{"compound": "Sc2Pd6Al", "space_group": "R-3m", "method": "DFT (r2SCAN)", "dNN(Pd–Al) [angstrom]": 2.38, "dNN(Sc–Pd) [angstrom]": 2.87}
{"compound": "Cs3PbBi2", "space_group": "Ibam", "method": "r²SCAN+rVV10", "dNN(Pb–Bi) [angstrom]": 3.17, "dNN(Cs–Bi) [angstrom]": 3.85}